Simulation summary

trirutile copper(II) tantalate(110), terminated by 3 O, with Cu₂Ta₄O₆ beneath
functional: r²SCAN
local magnetic moment of the topmost Cu atoms: 0.74 Bohr magnetons

tetragonal V₂MnRu(100) (space group P4/mmm), terminated by half a plane of V, with MnRu beneath
functional: r²SCAN
local magnetic moment of the topmost V atoms: 2.17 Bohr magnetons
local magnetic moment of the topmost Ru atoms: 0.77 Bohr magnetons

trigonal NiMn(SeO₄)₂(10-12) (space group P-3m1), O-terminated, with 2 O beneath
functional: r²SCAN+U
local magnetic moment of the topmost Ni atoms: 1.68 Bohr magnetons
local magnetic moment of the topmost Mn atoms: 4.18 Bohr magnetons

Ni3Cu (space group Pm-3m), (110) surface, ending in half a plane of Ni over NiCu
functional: r²SCAN
local magnetic moment of the topmost Ni atoms: 0.82 Bohr magnetons

Sr3Ru2O9 (space group P-1), (110) surface, ending in O over Sr2O4, O and 2 O
functional: r²SCAN
local magnetic moment of the topmost Ru atoms: 0.70 Bohr magnetons

trigonal MnFeGe(10-11) (space group P-3m1), terminated by half a plane of Mn, with Fe beneath
functional: r²SCAN
local magnetic moment of the topmost Mn atoms: 3.71 Bohr magnetons
local magnetic moment of the topmost Fe atoms: 2.81 Bohr magnetons

tetragonal BaMnSbF(101) (space group P4/nmm), Sb-terminated, with MnF beneath
functional: r²SCAN+rVV10
local magnetic moment of the topmost Mn atoms: 4.16 Bohr magnetons

triclinic copper metavanadate (CuV₂O₆) (space group P-1), (101)-oriented surface, O-terminated, with 2 O beneath
functional: r²SCAN
local magnetic moment of the topmost Cu atoms: 0.65 Bohr magnetons